Computed values

We ran r²SCAN on the 189Os Mössbauer spectrum of ZrOsGe (space group P-62m) and found that its osmium isomer shift δIS (rel. to Ir-189 source) is 0.34 mm/s.
When the 189Os Mössbauer spectrum of CoOs(NH3)6(SCN)6 (space group P-1) is calculated with r²SCAN+rVV10, the osmium isomer shift δIS (rel. to Ir-189 source) is 1.06 mm/s.
When the 189Os Mössbauer spectrum of CaBeOsO5 (space group C2/c) is calculated with r²SCAN, the osmium isomer shift δIS (rel. to Ir-189 source) is -0.96 mm/s.